r2SCAN run on LaZn2Al2 (space group I4/mmm, #139) finished: volume of the conventional unit cell (Z = 2) = 197.5 Å³